## CuC3N3H4Cl in #2
r2SCAN+rVV10 results
m*_e (∥ layers): 2.8 mₑ
electron DOS mass m_de: 3.2 mₑ
effective density of states for electrons at T = 300 K: 1.5e+20 cm⁻³
E_CB2 − E_CB1: 0.21 eV
hole effective mass: 14 mₑ
m_h* (∥ layers): 19 mₑ

## TlPaOBr4 in #12
r2SCAN+rVV10 results
m*_e (∥ layers): 14 mₑ
electron DOS mass m_de: 14 mₑ
effective density of states for electrons at T = 300 K: 1.4e+21 cm⁻³
E_CB2 − E_CB1: 0.18 eV
hole effective mass: 2.1 mₑ
m_h* (∥ layers): 1.9 mₑ

## SnVI4 in #12
r2SCAN+U+rVV10 results
m*_e (∥ layers): 1.4 mₑ
electron DOS mass m_de: 1.1 mₑ
effective density of states for electrons at T = 300 K: 3e+19 cm⁻³
ΔE to next CB (same spin): 0.15 eV
energy separation to the opposite-spin conduction band minimum: 0.13 eV
hole effective mass: 1.6 mₑ

## BiRhCl6 in #5
r2SCAN+rVV10 results
m*_e (∥ layers): 2.8 mₑ
electron DOS mass m_de: 2.3 mₑ
effective density of states for electrons at T = 300 K: 8.8e+19 cm⁻³
E_CB2 − E_CB1: 0.21 eV
hole effective mass: 3.1 mₑ
m_h* (∥ layers): 3.7 mₑ

## NpTeCl in #59
r2SCAN+rVV10 results
m*_e (∥ layers): 3.0 mₑ
electron DOS mass m_de: 7.8 mₑ
effective density of states for electrons at T = 300 K: 5.5e+20 cm⁻³
ΔE to next CB (same spin): 0.01 eV
hole effective mass: 1.0 mₑ
m_h* (∥ layers): 0.69 mₑ

## RhSbS4 in C2/m
r2SCAN+rVV10 results
m*_e (∥ layers): 2.0 mₑ
electron DOS mass m_de: 4.3 mₑ
effective density of states for electrons at T = 300 K: 2.2e+20 cm⁻³
E_CB2 − E_CB1: 0.95 eV
hole effective mass: 1.4 mₑ
m_h* (∥ layers): 1.6 mₑ

## Cu3(TeO3)2F2 in #12
r2SCAN+rVV10 results
m*_e (∥ layers): 14 mₑ
electron DOS mass m_de: 16 mₑ
effective density of states for electrons at T = 300 K: 1.6e+21 cm⁻³
ΔE to next CB (same spin): 0.00 eV
hole effective mass: 2.3 mₑ
m_h* (∥ layers): 1.8 mₑ

## SrPbBr4 in #12
r2SCAN+rVV10 results
m*_e (∥ layers): 0.49 mₑ
electron DOS mass m_de: 0.96 mₑ
effective density of states for electrons at T = 300 K: 2.4e+19 cm⁻³
E_CB2 − E_CB1: 1.13 eV
hole effective mass: 1.2 mₑ
m_h* (∥ layers): 1.1 mₑ

## CuTe2I in #14
r2SCAN+rVV10 results
m*_e (∥ layers): 1.2 mₑ
electron DOS mass m_de: 1.5 mₑ
effective density of states for electrons at T = 300 K: 4.5e+19 cm⁻³
E_CB2 − E_CB1: 0.00 eV
hole effective mass: 1.5 mₑ
m_h* (∥ layers): 1.4 mₑ

## C16H14O6Zn in P21
r2SCAN+rVV10 results
m*_e (∥ layers): 9.8 mₑ
electron DOS mass m_de: 7.8 mₑ
effective density of states for electrons at T = 300 K: 5.5e+20 cm⁻³
E_CB2 − E_CB1: 0.00 eV
hole effective mass: 15 mₑ
m_h* (∥ layers): 30 mₑ

## BaSe2O5 in C2/c
r2SCAN+rVV10 results
m*_e (∥ layers): 2.0 mₑ
electron DOS mass m_de: 2.6 mₑ
effective density of states for electrons at T = 300 K: 1.1e+20 cm⁻³
E_CB2 − E_CB1: 0.56 eV
hole effective mass: 1.5 mₑ
m_h* (∥ layers): 3.9 mₑ

## C14H42CdN4O16 in #5
r2SCAN+rVV10 results
m*_e (∥ layers): 2.2 mₑ
electron DOS mass m_de: 2.1 mₑ
effective density of states for electrons at T = 300 K: 7.4e+19 cm⁻³
E_CB2 − E_CB1: 0.13 eV
hole effective mass: 6.1 mₑ
m_h* (∥ layers): 4.2 mₑ

## Co5(TeO3)4Br2 in #15
r2SCAN+U+rVV10 results
m*_e (∥ layers): 9.1 mₑ
electron DOS mass m_de: 7.6 mₑ
effective density of states for electrons at T = 300 K: 5.3e+20 cm⁻³
ΔE to next CB (same spin): 0.00 eV
hole effective mass: 6.1 mₑ
m_h* (∥ layers): 5.5 mₑ

## Sn4SF6 in Cmc21
r2SCAN+rVV10 results
m*_e (∥ layers): 1.9 mₑ
electron DOS mass m_de: 3.0 mₑ
effective density of states for electrons at T = 300 K: 1.3e+20 cm⁻³
E_CB2 − E_CB1: 0.00 eV
hole effective mass: 1.5 mₑ
m_h* (∥ layers): 1.7 mₑ

## β-PtI2
r2SCAN+rVV10 results
m*_e (∥ layers): 0.67 mₑ
electron DOS mass m_de: 3.0 mₑ
effective density of states for electrons at T = 300 K: 1.3e+20 cm⁻³
E_CB2 − E_CB1: 0.00 eV
hole effective mass: 2.1 mₑ
m_h* (∥ layers): 2.2 mₑ

## Bi3Te4O10Cl5 in #12
r2SCAN+rVV10 results
m*_e (∥ layers): 0.51 mₑ
electron DOS mass m_de: 1.7 mₑ
effective density of states for electrons at T = 300 K: 5.7e+19 cm⁻³
E_CB2 − E_CB1: 0.64 eV
hole effective mass: 2.3 mₑ
m_h* (∥ layers): 1.5 mₑ

## LaGaI4 in #12
r2SCAN+rVV10 results
m*_e (∥ layers): 1.4 mₑ
electron DOS mass m_de: 4.1 mₑ
effective density of states for electrons at T = 300 K: 2e+20 cm⁻³
E_CB2 − E_CB1: 0.35 eV
hole effective mass: 0.72 mₑ
m_h* (∥ layers): 0.61 mₑ